MgCu$_2$(110) (Fd$\bar{3}$m)/Ba$_2$ZnBi$_2$(010) (Ibam) interface | r2SCAN+rVV10 (remark: this method failed a lab check: work of separation) | work of separation 1.19 J/m²
Fe(110) (Im$\bar{3}$m)/TbZn(110) (Pm$\bar{3}$m) interface | r2SCAN+rVV10 | work of separation 3.24 J/m² | shortest distance across 2.54 Å | contact potential 1.16 eV
Ni$_3$P(110) (I$\bar{4}$)/ZrSi(111) (Cmcm) interface, lattice match 3 | r2SCAN+rVV10 | work of separation 2.98 J/m² | shortest distance across 2.15 Å | contact potential 0.667 eV
P63/mcm Nb5N6(0001) on P-3m1 Mg3Sb2(0001) | r2SCAN+rVV10 (remark: this method failed a lab check: work of separation) | work of separation 1.99 J/m²
Fm-3m VN(100) on F-43m BN(100) | r2SCAN+rVV10 (remark: this method failed a lab check: work of separation) | work of separation 1.50 J/m²
Cm B4C(010) on P63/mmc BaAgSb(10-12) | r2SCAN+rVV10 | work of separation 1.74 J/m² | shortest distance across 2.21 Å | interface dipole 0.99 eV
P63mc CdSe(10-10) on P63/m PrBr3(11-20) | r2SCAN+rVV10 | work of separation 0.316 J/m² | shortest distance across 2.83 Å | interface dipole -0.0684 eV
Fm-3m Na2Te(110) on P4mm BaTiO3(110) | r2SCAN+rVV10 | work of separation 0.937 J/m² | shortest distance across 2.18 Å | interface dipole 0.0560 eV
Sr$_2$TiO$_4$(001) (I4/mmm)/SiS$_2$(110) (Ibam) interface, lattice match 2 | r2SCAN+rVV10 | work of separation 0.239 J/m² | shortest distance across 3.14 Å | interface dipole -0.112 eV
GeTe(11$\bar{2}$0) (R3m)/Ba$_2$TiO$_4$(10$\bar{1}$) (P2$_1$/c) interface | r2SCAN+rVV10 | work of separation 0.853 J/m² | shortest distance across 1.87 Å | interface dipole 2.08 eV
NiAl(110) (Pm$\bar{3}$m)/Ga$_7$Te$_{10}$(01$\bar{1}$2) (R32) interface | r2SCAN+rVV10 (remark: this method failed a lab check: work of separation) | work of separation 1.31 J/m²
I4/m Ti4O5(100) on R-3m SmSI(0001) | r2SCAN+rVV10 (remark: this method failed a lab check: work of separation) | work of separation 0.46 J/m²
Cu$_6$Sn$_5$(110) (C2/c)/LaAsTe(100) (Pnma) interface | r2SCAN+rVV10 (remark: this method failed a lab check: work of separation) | work of separation 1.09 J/m²
PtSi(011) (Pnma)/CdS(10$\bar{1}$0) (P6$_3$mc) interface | r2SCAN+rVV10 (remark: this method failed a lab check: work of separation) | work of separation 1.02 J/m²
MoS$_2$(0001) (P6$_3$/mmc)/Sr$_2$NI(0001) (R$\bar{3}$m) interface | r2SCAN+rVV10 | work of separation 0.18 J/m² | shortest distance across 3.72 Å | interface dipole 0.15 eV
Ca$_2$Sn(100) (Pnma)/Ga$_2$O$_3$(10$\bar{1}$1) (R$\bar{3}$c) interface | r2SCAN+rVV10 | work of separation 2.26 J/m² | shortest distance across 2.16 Å | interface dipole -2.46 eV
ScS(100) (Fm$\bar{3}$m)/NbIr(100) (P4/mmm) interface | r2SCAN+rVV10 | work of separation 3.07 J/m² | shortest distance across 2.30 Å | contact potential -1.80 eV
Mn$_2$Au(110) (I4/mmm)/AlF$_3$(0001) (R$\bar{3}$c) interface | r2SCAN+rVV10 (remark: this method failed a lab check: work of separation) | work of separation 0.922 J/m²
In(101) (I4/mmm)/HgIn(01$\bar{1}$2) (R$\bar{3}$m) interface | r2SCAN+rVV10 | work of separation 1.02 J/m² | shortest distance across 2.94 Å | contact potential -0.0308 eV
P-3m1 ZrTe2(0001) on Pmc21 AlInN2(110) [wurtzite (10-10)] | r2SCAN+rVV10 (remark: this method failed a lab check: work of separation) | work of separation 0.553 J/m²
GdAlO$_3$(001) (Pnma)/GeS(001) (Pnma) interface, lattice match 2 | r2SCAN+rVV10 | work of separation 0.608 J/m² | shortest distance across 1.88 Å | interface dipole 0.0209 eV
Pm-3m YZn(100) on Fm-3m Pb(100), fit 2 | r2SCAN+rVV10 | work of separation 2.13 J/m² | shortest distance across 3.36 Å | contact potential -0.708 eV
interface between Sn(100) and ZnO(11$\bar{2}$0) (wurtzite structure) | r2SCAN+rVV10 (remark: this method failed a lab check: a work of adhesion's change between two substrates) | work of separation 0.89 J/m² | work of adhesion (at most twice the metal's surface energy) 0.89 J/m²
P63/mmc Tc(0001) on C2/m GaTe(20-1) | r2SCAN+rVV10 (remark: this method failed a lab check: work of separation) | work of separation 1.08 J/m²
interface between Pt(001) and Ga$_2$O$_3$(010) (β-gallia structure) | r2SCAN+rVV10 (remark: this method failed a lab check: a work of adhesion's change between two substrates) | work of separation 1.86 J/m² | work of adhesion (at most twice the metal's surface energy) 1.86 J/m² | contact angle 105 degrees
GaN(110) (F$\bar{4}$3m)/Ba$_3$As$_2$O$_8$(01$\bar{1}$2) (R$\bar{3}$m) interface | r2SCAN+rVV10 | work of separation 1.13 J/m² | shortest distance across 1.95 Å | interface dipole 2.06 eV
P42/mnm ZnF2(110) on P42/mnm Bi2MgO6(110), fit 2 | r2SCAN+rVV10 | work of separation 1.83 J/m² | shortest distance across 1.93 Å | interface dipole 0.121 eV
CuAlSe$_2$(110) (I$\bar{4}$2d)/AlGaAs$_2$(112) (P$\bar{4}$m2) [zincblende (110)] interface, lattice match 3 | r2SCAN+rVV10 | work of separation 1.43 J/m² | shortest distance across 2.34 Å | interface dipole 0.13 eV
SrCaSi(001) (Pnma)/Rb$_2$Se$_3$(110) (Cmc2$_1$) interface | r2SCAN+rVV10 | work of separation 1.03 J/m² | shortest distance across 2.36 Å | interface dipole -0.910 eV
Nb$_2$GaC(0001) (P6$_3$/mmc)/Yb$_3$Si$_5$(10$\bar{1}$0) (P$\bar{6}$2m) interface | r2SCAN+rVV10 | work of separation 3.80 J/m² | shortest distance across 2.52 Å
Pbcn Mo2C(101) on Fm-3m HfO2(111) | r2SCAN+rVV10 (remark: this method failed a lab check: work of separation) | work of separation 1.69 J/m²
Bi(0001) on ZnF2(110) (rutile structure) | r2SCAN+rVV10 (remark: this method failed a lab check: a work of adhesion's change between two substrates) | work of separation 0.34 J/m² | work of adhesion (at most twice the metal's surface energy) 0.34 J/m² | contact angle 85 degrees